We ran r2SCAN+rVV10 on cubic PaRu₂In in Fm-3m and found that its cell volume (16 atoms) is 291.8 Å³ and its volume per atom is 18.24 Å³.